Calculated properties

Within DFT-r2SCAN, BaCo6Ga12 [R-3m] is found to have a mean Bader charge (Ba) of 1.24 e, a mean Bader charge (Co) of -0.47 e and a mean Bader charge (Ga) of 0.13 e.

Within DFT-r2SCAN, Ca2Ga4Ir3Pd [P-4m2] is found to have a width of hyperbolic range of 0.00 eV and a mean interband ε2 from 800 to 2500 nm of 43.

ordered Hf0.5Zr0.5RuSb [P-4m2] (uniaxial strain ∥ [110]: -1.2%) was studied in DFT-r2SCAN, where its density of states within about 0.2 eV of the Fermi level equals 1.239 states/eV per atom, its energy relative to the unstrained cell equals 1.445 meV/atom and its uniaxial stress, positive in tension equals -1.966 GPa.

Hf2O6Ti [P2_1/c] was studied in DFT-r2SCAN, where its depth of the self-trapped electron's level equals 1.64 eV, its electron self-trapping energy equals 0.74 eV and its self-trapping energy of an electron on a metal or metalloid equals 0.74 eV.